First-principles data

Al2IrHf in Cmcm by r2SCAN meta-GGA => energy width ΔE of the hyperbolic window 0.00 eV, avg. Im ε_inter for λ from 800 to 2500 nm 30
Ga4PtIr3 in P4/mmm by r2SCAN meta-GGA => energy width ΔE of the hyperbolic window 0.00 eV, avg. Im ε_inter for λ from 800 to 2500 nm 27
Sn3InAg in C2/m by r2SCAN meta-GGA => energy width ΔE of the hyperbolic window 0.00 eV, avg. Im ε_inter for λ from 800 to 2500 nm 72
AlZn2Sc in Amm2 by r2SCAN meta-GGA => energy width ΔE of the hyperbolic window 0.00 eV, avg. Im ε_inter for λ from 800 to 2500 nm 41
Ag5Pd2La4 in P2/m by r2SCAN meta-GGA => energy width ΔE of the hyperbolic window 0.00 eV, avg. Im ε_inter for λ from 800 to 2500 nm 38
AlGa2Au4Y in R-3m by r2SCAN meta-GGA => energy width ΔE of the hyperbolic window 0.00 eV, avg. Im ε_inter for λ from 800 to 2500 nm 52
Ti6PdN4 in Cmcm by r2SCAN meta-GGA => energy width ΔE of the hyperbolic window 0.00 eV, avg. Im ε_inter for λ from 800 to 2500 nm 45
AlPd4MgSc2 in P4/mmm by r2SCAN meta-GGA => energy width ΔE of the hyperbolic window 0.00 eV, avg. Im ε_inter for λ from 800 to 2500 nm 24